{"compound": "YAgAuIn", "space_group": "#216", "method": "r2SCAN", "DOS at E_F with SOC [per eV per atom]": 0.35}
{"compound": "CdPt5P", "space_group": "#123", "method": "PBEsol", "calculated bandgap energy [eV]": 0.00}
{"compound": "Ba3SrCa2", "space_group": "#123", "method": "r2SCAN", "remark": "metallic, and in good metals electrons carry most of the heat", "Pugh's ratio B/G": 2.58, "compressional wave velocity [km s⁻¹]": 2.36, "S-wave velocity V_S [km s⁻¹]": 1.19, "average sound velocity [km s⁻¹]": 1.34, "θ_D [K]": 103, "κ_L,min [W/mK]": 0.18}
{"compound": "Rh2MoAl", "space_group": "#123", "method": "r2SCAN", "remark": "metallic, and in good metals electrons carry most of the heat", "κ_e at 300 K (Wiedemann–Franz, PBEsol) [W/mK]": 83, "Pugh's ratio B/G": 1.71, "compressional wave velocity [km s⁻¹]": 6.75, "S-wave velocity V_S [km s⁻¹]": 3.87, "average sound velocity [km s⁻¹]": 4.29, "θ_D [K]": 533, "κ_L,min [W/mK]": 1.4}
{"compound": "bismuth ruthenium oxide pyrochlore", "method": "PBEsol", "magnetic moment per atom [μ_B/atom]": 0.00}
{"compound": "Ba2RhIrZn6", "space_group": "#166", "method": "r2SCAN", "unscreened intraband plasma energy [eV]": 2.99, "lowest unscreened intraband plasma energy over electric-field directions [eV]": 2.84, "lowest plasmon frequency [eV]": 11.75, "percentage of solar radiation absorbed by an opaque slab [%]": 54, "T_vis of a 10 nm film [%]": 36, "spectral width of the hyperbolic regime [eV]": 0.00}
{"compound": "rhombohedral PrZnPO", "method": "r2SCAN with spin–orbit coupling", "S_a (undoped, 900 K) [uV/K]": 88, "Seebeck coefficient along c at zero doping and T = 900 K [uV/K]": -753}
{"compound": "MgHfGa", "space_group": "#194", "method": "r2SCAN", "ε_2 at 3 eV excluding the intraband (Drude) term": 16, "ε_2 at 5 eV excluding the intraband (Drude) term": 12}
{"compound": "YPdGe2", "space_group": "#11", "system": "Hf replacing Y (Hf_Y), 1 in every 8 substituted", "method": "HSE06", "ΔE_sub [eV]": 1.68}
{"compound": "YMgPt", "space_group": "Pnma", "method": "r2SCAN", "second-order elastic constant C44 [GPa]": 43.2, "second-order elastic constant C55 [GPa]": 26.8, "second-order elastic constant C66 [GPa]": 40.7}
{"compound": "cadmium phosphinate", "space_group": "#15", "method": "HSE06", "calculated bandgap energy [eV]": 6.36}
{"compound": "Zr2O(AsO4)2", "space_group": "#64", "method": "r2SCAN", "calculated bandgap energy [eV]": 4.99}
{"compound": "scheelite-type BaMoO4", "space_group": "I41/a", "system": "interstitial H, in the growth that favours it most", "method": "r2SCAN with HSE06 band edges", "remark": "further charges may be stable", "ΔH_f (E_F = E_VBM + E_g/2) [eV]": 0.77}
{"compound": "Mn5Hg3S8", "space_group": "#156", "method": "r2SCAN", "remark": "not the ground state; without LO-TO splitting", "maximum zone-center phonon frequency (no LO-TO splitting) [cm-1]": 321}
{"compound": "ordered BeTe0.5Se0.5", "space_group": "#122", "system": "H interstitial (H_i)", "method": "the study of a defect (r2SCAN, against HSE06's band edges)", "defect formation energy for a midgap Fermi level, minimized over the allowed atomic chemical potentials [eV]": 2.05}
{"compound": "Ag2CdGeS4 (101) surface", "space_group": "#121", "system": "half a layer of Cd termination above S, from the bulk band edges", "method": "HSE06", "surface IP [eV]": 6.11}
{"compound": "CaZr2F11", "space_group": "#72", "method": "r2SCAN", "d(log moment)/d(log volume)": 0.04, "hydrostatic bulk modulus [GPa]": 57.5}
{"compound": "Pt3AgCu2Al2", "space_group": "#47", "system": "Pd replacing Cu (Pd_Cu), 1 in every 8 substituted", "method": "r2SCAN+SOC", "electronic density of states near the Fermi level (within about 0.4 eV) [states/eV per atom]": 0.235}
{"compound": "MoAlB4", "space_group": "#71", "method": "r2SCAN", "abs(C_Q) for Al [MHz]": 3.37, "highest ν_NQR(Al) [MHz]": 0.982, "boron electric field gradient (V_zz) [×10²¹ V/m²]": 0.97, "EFG asymmetry parameter η at the B site": 0.47, "abs(C_Q) for B [MHz]": 0.957, "highest ν_NQR(B) [MHz]": 0.496}
{"compound": "LaNiRuGa2", "space_group": "#119", "method": "r2SCAN", "second-order elastic constant C11 [GPa]": 159, "second-order elastic constant C12 [GPa]": 101, "second-order elastic constant C13 [GPa]": 73.7, "second-order elastic constant C33 [GPa]": 135, "second-order elastic constant C44 [GPa]": 46.3, "second-order elastic constant C66 [GPa]": 66.7}
{"compound": "MoO3(100)/RuAl2(001)", "method": "r2SCAN+rVV10", "work of separation [J/m2]": 1.17, "shortest film–substrate distance [angstrom]": 1.80, "interface dipole [eV]": 1.86}
{"compound": "Sc4Pd15Sn", "space_group": "#123", "method": "r2SCAN", "ε_2 at 3 eV excluding the intraband (Drude) term": 13, "ε_2 at 5 eV excluding the intraband (Drude) term": 7.1}
{"compound": "Ba3Sr3P3I2Cl", "space_group": "#8", "method": "r2SCAN", "mass density [g cm⁻³]": 4.033, "mean nearest-neighbour distance [angstrom]": 3.162, "a [angstrom]": 7.989, "lattice parameter b [angstrom]": 13.83, "unit-cell parameter c [angstrom]": 8.310, "β (conventional cell) [deg]": 108.6}
{"compound": "YInTeS", "space_group": "#160", "method": "r2SCAN+rVV10 and r2SCAN", "second-order elastic constant C11 [GPa]": 65.2, "second-order elastic constant C12 [GPa]": 23.2, "second-order elastic constant C13 [GPa]": 21.2, "second-order elastic constant C33 [GPa]": 36.1, "second-order elastic constant C44 [GPa]": 15.1, "second-order elastic constant C14 [GPa]": -1.3}